DFT results

Compound; Method; Remark; Cahill-Pohl minimum thermal conductivity at 300 K [W/(m K)]; Cahill-Pohl minimum thermal conductivity at high temperature [W/(m K)]; Longitudinal speed of sound [km/s]; Transverse speed of sound [km/s]
a-Ge15S85 (at.%); r2SCAN+rVV10; "a learned potential made the glass; its conductivities tend to be high"; 0.31; 0.31; 2.44; 1.32
a-La2O3–ZrO2 (90.5 mol% La2O3, 9.5 mol% ZrO2); r2SCAN+rVV10; a learned potential made the glass; 0.67; 0.71; 4.28; 2.15
a-Ge32Te35S33 (at.%); r2SCAN+rVV10; "a learned potential made the glass; its conductivities tend to be high"; 0.30; 0.30; 2.48; 1.40
a-S60Ge40; r2SCAN+rVV10; "a learned potential made the glass; its conductivities tend to be high"; 0.42; 0.43; 3.18; 1.78
a-SnO2–HfO2–In2O3 (82.1 mol% SnO2, 15.4 mol% HfO2, 2.6 mol% In2O3); r2SCAN+rVV10; a learned potential made the glass; 0.97; 1.1; 5.18; 2.72
a-TiO2–Nb2O5–SiO2 (50.3 mol% TiO2, 17 mol% Nb2O5, 32.7 mol% SiO2); r2SCAN+rVV10; a learned potential made the glass; 1.0; 1.2; 5.42; 3.05
a-Ge43As17Se40 (at.%); r2SCAN+rVV10; "a learned potential made the glass; its conductivities tend to be high"; 0.37; 0.38; 2.89; 1.61
a-Ge49Sb18Se33 (at.%); r2SCAN+rVV10; "a learned potential made the glass; its conductivities tend to be high"; 0.39; 0.40; 3.07; 1.72